DFT results

crystal & symmetry & method & lowest Γ-point phonon frequency excluding acoustic modes (imaginary reported as negative) [cm^-1] & ⟨ε_∞⟩ & direction-averaged n(0) \\
\hline
BeCdZnSe3 & Imm2 & DFT (PBEsol) & 45.78 & 7.168 & 2.677 \\